DFT results

We ran r2SCAN+rVV10 on tetragonal Nb₃Cl₇ [I4/m] and found that its volume of the conventional unit cell is 889.2 Å³ and its number of atoms in the cell is 40.

When rhombohedral SnAlCr₂Ti₄ [R3̄m] is calculated with GGA-PBE, the cell volume V (hexagonal axes) is 376.6 Å³ and the number of atoms in the cell is 24.

We ran MACE-MPA-0 (machine-learned potential) on monoclinic HgZn₂Mg₃O₆ [C2] and found that its cell volume (24 atoms) is 314.4 Å³.

We ran r²SCAN on trigonal Cu₈ZrMg₃ [P3m1] and found that its cell volume (12 atoms) is 170.0 Å³ and its volume per atom is 14.17 Å³.

When rhombohedral MoLi₃O₃H₃ [R3] is calculated with GGA-PBEsol, the conventional cell volume (hexagonal axes) is 293.8 Å³ and the number of atoms in the cell is 30.

We ran r2SCAN+U on hexagonal GaSc₂FeO₆ [P6̄m2] and found that its unit cell volume (Z = 1) is 111.4 Å³ and its volume per atom is 11.14 Å³.

When tetragonal Rh₂IrTa₃ [P4/mmm] is calculated with PET-MAD-S 1.6 (machine-learned potential), the volume of the conventional unit cell is 94.35 Å³ and the number of formula units Z is 1.

When CdTe [P42/mnm] is calculated with PET-MAD-S 1.6 (machine-learned potential), the cell volume is 296.3 Å³ and the number of atoms in the cell is 8.

When VNi2 [I4/mmm] is calculated with GGA-PBEsol, the unit cell volume is 67.05 Å³ and the number of formula units Z is 2.

When NiZn2 [Immm] is calculated with r²SCAN, the unit cell volume is 73.50 Å³ and the number of atoms in the cell is 6.

When tetragonal InIr₅Sc₄ [P4/m] is calculated with GGA-PBE, the volume of the unit cell (10 atoms) is 168.6 Å³.

When tetragonal Re₃Ta [P4/nmm] is calculated with optB86b-vdW, the cell volume V is 124.6 Å³ and the number of formula units Z is 2.

We ran r²SCAN on MgNi4Sb [F-43m] and found that its unit cell volume (Z = 4) is 315.4 Å³ and its volume per atom is 13.14 Å³.

We ran GGA-PBE on cubic perovskite ScLaO₃ and found that its volume of the unit cell (Z = 1) is 67.73 Å³.

We ran rev-vdW-DF2 on tetragonal As₂S₂Se [I4₁md] and found that its unit cell volume is 541.0 Å³ and its number of atoms in the cell is 20.

When cubic Na₂KSb [Fm3̄m] is calculated with AM05, the cell volume (Z = 4) is 465.2 Å³ and the volume per atom is 29.07 Å³.

When NaLiCa2Mn2V4(PO4)6 [P1] is calculated with r2SCAN+U, the volume of the unit cell is 453.6 Å³ and the number of formula units Z is 1.

We ran WC on monoclinic B₂SiGe₃P₂ [C2] and found that its conventional cell volume is 261.7 Å³, its number of atoms in the cell is 16 and its volume per atom is 16.36 Å³.

We ran r²SCAN on hexagonal Co₃GdB₂ [P6/mmm] and found that its cell volume V (6 atoms) is 65.16 Å³.

When monoclinic CuNa₄O₃ [Cc] is calculated with r²SCAN, the volume of the conventional unit cell (Z = 4) is 450.8 Å³.

We ran r²SCAN on monoclinic TaFeO₄ [P2/c] and found that its cell volume is 130.9 Å³ and its number of atoms in the cell is 12.

When orthorhombic GdSeCl [Pmmn] is calculated with r2SCAN+rVV10, the volume of the conventional unit cell (6 atoms) is 175.1 Å³.

We ran r²SCAN on orthorhombic SnCd₂O₄ and found that its unit cell volume is 177.6 Å³ and its number of formula units Z is 2.

We ran PBE+D3 on rock salt MgO and found that its unit cell volume (Z = 4) is 76.53 Å³ and its volume per atom is 9.566 Å³.

When trigonal NbHg₂F₆ [P3̄1m] is calculated with GGA-PBEsol, the unit cell volume is 150.3 Å³ and the number of formula units Z is 1.

When monoclinic Ga₂Zn₂N₂SO [Pm] is calculated with SevenNet-l3i5 (machine-learned potential), the volume of the unit cell (Z = 1) is 110.7 Å³ and the volume per atom is 13.83 Å³.

When monoclinic Zr₂Se₃ [C2/c] is calculated with r²SCAN, the cell volume is 462.6 Å³ and the number of atoms in the cell is 20.

We ran r²SCAN on orthorhombic GaNiPdPt [Pmmm] and found that its unit cell volume (Z = 1) is 54.56 Å³.

We ran r²SCAN on trigonal Al₅InP₃Sb₃ [P3m1] and found that its unit-cell volume (12 atoms) is 306.9 Å³.

When tetragonal Ru₂YSrSi₂ [P4mm] is calculated with BEEF-vdW, the unit cell volume (Z = 1) is 128.6 Å³ and the volume per atom is 21.44 Å³.

We ran r²SCAN on monoclinic LuSbO₄ [C2/m] and found that its unit cell volume (24 atoms) is 354.2 Å³.

When Fe3CoPdNi [P4mm] is calculated with EAM (force field) (remark: doubtful: it relaxed to a cell whose proportions differ from the given one's by over 8%), the unit-cell volume (6 atoms) is 71.89 Å³ and the volume per atom is 11.98 Å³.